formula & symmetry & case & functional & remark & result \\
\hline
rhombohedral graphite (C) & - & - & r2SCAN+rVV10 & - & imaginary part of the dielectric constant due to interband transitions at 0.5 eV 19; imaginary part of the dielectric constant due to interband transitions at 0.75 eV 13; imaginary part of the dielectric constant due to interband transitions at 1 eV 9.8; imaginary part of the dielectric constant due to interband transitions at 1.25 eV 8.0; imaginary part of the dielectric constant due to interband transitions at 1.5 eV 6.9; imaginary part of the dielectric constant due to interband transitions at 2 eV 5.8 \\
In$_2$Al$_2$N$_3$Sb & Cm & - & DFT-HSE06 & - & lowest zone-center optical phonon frequency (negative if imaginary) 77.95 cm^-1 \\
Zr$_6$Cu$_7$Zn$_{16}$ & Fm$\bar{3}$m & - & DFT-r2SCAN & - & imaginary part of the dielectric constant due to interband transitions at 3 eV 12; imaginary part of the dielectric constant due to interband transitions at 5 eV 11 \\
Y$_2$GeCl$_2$ & P$\bar{3}$m1 & sheet, 1 layer & r2SCAN+D3(BJ) & - & E$_{form}$ -1.93 eV per atom \\
alpha-GaPO4 & P3121 & - & Boltzmann equation in r2SCAN & - & ratio of coherence conductivity κ$_c$ to total lattice thermal conductivity κ$_L$ at 300 K (BTE with the r2SCAN functional) 11.27 %; r2SCAN Boltzmann-transport lattice thermal conductivity anisotropy (highest/lowest direction) at 300 K 1.87; lowest principal lattice thermal conductivity at 300 K from the phonon Boltzmann equation with r2SCAN force constants 2.43 W/m·K; average phonon linewidth-to-frequency ratio at 300 K from the Boltzmann transport equation with r2SCAN 2.82 %; average κ$_L$ (r2SCAN, 300 K) 3.14 W/m·K \\
ordered Ga$_{0.25}$Al$_{1.75}$O$_3$ & R$\bar{3}$ & - & DFT-r2SCAN & - & mass-specific heat capacity at 300 K 0.727 J g⁻¹ K⁻¹ \\
Ba2Ir3PtSn4 & P-4m2 & 119Sn Mössbauer spectrum & DFT-r2SCAN & - & average Mössbauer isomer shift (IS) referenced to CaSnO$_3$ or SnO$_2$ 1.71 mm/s \\
Ba$_2$Zr$_3$O$_8$ & C2/m & - & r2SCANh & - & computed maximum bandgap in the neighbourhood of the Fermi energy 5.288 eV; computed energy gap between occupied and unoccupied states 5.288 eV \\
Rb$_3$Co$_2$H$_9$ & P6$_3$/mmc & - & DFT-r2SCAN & - & E$_{form}$ -0.24 eV per atom \\
LiSbF4 & P213 & - & DFT-r2SCAN & signs depend on the cell's orientation & second harmonic generation (SHG) coefficient d$_{14}$ 0.63 pm/V \\
Si$_2$(CN$_2$)N$_2$ & Aea2 & Ru$_{\mathrm{C}}$ center & r2SCAN with HSE06 band edges & - & number of unpaired electrons in the -4 charge state 0.00 \\
K2Pa2O5F2 & I4/mmm & - & DFT-r2SCAN & - & conduction-band effective mass 13.00 mₑ \\